Computed values

As4Cu2Mg2Sr3 (P-3m1)
functional: r2SCAN shifted to the HSE06 gap
calculated absorption threshold measured from the band-gap energy: 0.29 eV
direct absorption edge (α = 10 μm⁻¹): 2.48 eV
direct absorption coefficient at 589 nm: 7.0 per μm
limiting efficiency of a 0.5-micrometre-thick solar cell based on the direct absorption spectrum: 22.8 %